Compound; Symmetry; Theory; Remark; Result
LaMn2B6; Immm; r²SCAN; -; total spin moment 0.00 μB per formula unit
L12 TiRh3; -; r²SCAN; -; total spin moment per formula unit 0.00 μB
Sr3Ag2Sn3; Cmcm; r2SCAN+rVV10; -; net magnetic moment 0.00 μB per formula unit
calcium-ferrite-type CaCo2O4; -; r²SCAN; -; total magnetic moment 0.00 μB/formula unit
monoclinic AlBr2O4(ClO2); C2; r²SCAN; -; magnetic moment per formula unit 0.00 μB
orthorhombic Ba2CdSnO5; Ima2; r²SCAN; -; total spin moment 0.00 μB per formula unit
tetragonal BaFeSnTe4; I-4; PBEsol; another spin order may be lower; total magnetic moment per formula unit 4.01 μB
monoclinic Cu2Co3Mn3O16; Cm; r2SCAN+U; -; magnetic moment per formula unit 0.00 μB